AlZr (P-3m1) / PBEsol (remark: doubtful) / ab-plane electron-phonon resistivity at room temperature: 42.29 μΩ-cm / e-ph coupling constant: 0.934 [observed: AlZr (Cmcm): resistivity = 105 μΩ cm (293 K)]